PBEsol predicts that the Ag-Ni-Al compound AgNiAl3 (P3m1) has a lowest optical phonon at the zone centre (negative if imaginary) of 130.6 cm⁻¹, a resistivity from phonons at 300 K (in the basal plane) of 5.710 μΩ cm, a resistivity from phonons at 300 K (along c) of 7.877 μΩ cm, an electron-phonon coupling constant λ of 0.166 and an electrons' mean free path at 300 K of 25.71 nm.
PBEsol gives half-Heusler lithium zinc nitride (+3% biaxial strain in the (111) plane) a lowest optical phonon at the zone centre (negative if imaginary) of 288.6 cm⁻¹, a mean lattice thermal conductivity at 300 K of 10.13 W/(m K), a lattice thermal conductivity across the c axis at 300 K of 9.692 W/(m K), a lattice thermal conductivity along the c axis at 300 K of 11.01 W/(m K) and a mean lattice thermal conductivity at 300 K with a single isotope of each element of 11.04 W/(m K).
r2SCAN predicts that the Ti-Ta-Al compound Ti2TaAl5 (P4/mmm) has a lowest optical phonon at the zone centre (negative if imaginary) of 110.7 cm⁻¹.
PET-OMat-S (machine-learned potential) gives the Au-Co-Sn compound Au2CoSn (P-6m2) (remark: not the ground state; doubtful: it relaxed to a cell whose proportions differ from the given one's by over 8%) a lowest optical phonon at the zone centre (negative if imaginary) of 63.86 cm⁻¹.